Formula	Symmetry	Method	Result
rhombohedral AuK2Cs3As2	R-3m	GGA-PBEsol	unit-cell volume (hexagonal axes, Z = 3) 845.7 Å³; volume per atom 35.24 Å³
orthorhombic InSc3N4	Cmmm	LDA	volume of the conventional unit cell (16 atoms) 180.3 Å³
cubic Nb3MgC3	I4_132	r²SCAN	volume of the conventional unit cell (56 atoms) 719.6 Å³
orthorhombic NiCoRb3O4	Cmcm	PBE+U	unit-cell volume (Z = 4) 665.3 Å³; volume per atom 18.48 Å³